| compound | space group | system | theory | remark | result |
|---|---|---|---|---|---|
| Cd3Zn2S3Se2 | R3m, #160 | - | r2SCAN | - | softest optical mode frequency at q = 0 (negative if unstable) 28.81 cm⁻¹; mean high-frequency relative permittivity 5.880; polarization-averaged long-wavelength refractive index 2.425 |
| Sr5Al2As6 | Pbam | - | r2SCAN and r2SCAN+rVV10 | - | εs 15.6 |
| Y3RuGa3Sn2 | P-62m, #189 | - | r2SCAN | - | volume-normalized absorption cross section of a small nanosphere in water (400–700 nm) 9.7 μm²/μm³; volume-normalized absorption cross section of a small nanosphere in water (700–1350 nm) 3.6 μm²/μm³ |
| Cd2ZnTe2Se | Imm2, #44 | - | the study of doping limits (r2SCAN, against HSE06's band edges) | - | p-type Fermi-level pinning energy above the valence-band maximum -0.43 eV; n-type Fermi-level pinning position below the conduction band edge -0.38 eV; max(n-type doping limit below CBM, p-type doping limit above VBM) -0.38 eV |
| Al5B3 | P21/m, #11 | spin-restricted | r2SCAN | - | theoretical bandgap 0.00 eV |
| La4Ni3Ag | Pmm2, #25 | - | r2SCAN | - | compression modulus 54 GPa |
| hexagonal WN(10-10) covered by tetragonal MgF2(100), which rearranged | - | - | r2SCAN+rVV10 | an idealized interface; this method failed its lab check | ion-relaxed inverse interfacial capacitance Ci⁻¹ -1.1 m²/F; relaxed-ion EOT penalty -0.4 Å |
| CuGeBiSe | R3m, #160 | - | PBEsol | - | density of electronic states g(E) within roughly 0.2 eV on either side of the Fermi level 0.138 states/eV per atom |
| PtAg3 | Pm-3m, #221 | - | PET-MAD-S 1.6 (machine-learned potential) | - | softest optical mode frequency at q = 0 (negative if unstable) 98.36 cm⁻¹ |
| CoIr2Zn | P4mm, #99 | - | PBEsol | - | second-order elastic constant C33 273.8 GPa; second-order elastic constant C44 151.5 GPa; isotropic Poisson ratio (VRH) 0.279; speed of sound (longitudinal, polycrystalline) 5.005 km s⁻¹; polycrystalline transverse sound velocity 2.772 km s⁻¹; ΘD (elastic) 391.9 K |
| C10H9N3O4 | P-1, #2 | - | r2SCAN+rVV10 | - | average partial charge on carbon by Bader partitioning 0.39 e; average partial charge on hydrogen by Bader partitioning 0.23 e; average partial charge on oxygen by Bader partitioning -0.89 e; average partial charge on nitrogen by Bader partitioning -0.79 e |
| Ag7S2ClF2 | Imm2, #44 | - | r2SCAN | - | hole effective mass along the a axis 1.1 m0; hole effective mass along [001] 1.6 m0; mh* along b 4.2 m0 |
| BaNiPtIn2 | P4/nmm, #129 | - | r2SCAN | - | Fermi-level DOS including spin-orbit effects 0.58 per eV per atom |
| EuPd2Cu3 | P6/mmm, #191 | Mössbauer signal from 151Eu nuclei | r2SCAN | - | isomeric shift of Eu referred to EuF3 -5.0 mm/s; quadrupole coupling eQV_zz at the Eu site 15.05 mm/s; Vzz(Eu) 12.0 ×10²¹ V/m²; (Vxx − Vyy)/Vzz at the Eu site 0.00 |
| MgY2In | Fm-3m, #225 | - | HSE06 | doubtful: it includes the strain energy of another functional's geometry | heat of formation -0.44 eV/atom |
| DySnGe | Cmcm, #63 | - | r2SCAN | - | maximum phonon wavenumber 202 cm⁻¹; mean phonon frequency 118 cm⁻¹; Debye temperature from the first moment of the phonon density of states 225 K; largest gap in the vibrational density of states (VDOS) 0 cm⁻¹; zero-point energy 21.9 meV/atom; specific isochoric heat capacity cv at T = 298 K 0.205 kJ/(kg K) |